First-principles data

ZrTiLiIn [P4mm] by RPA@r2SCAN (remark: doubtful: it includes the strain energy of another functional's geometry) → formation enthalpy 0.0 eV atom⁻¹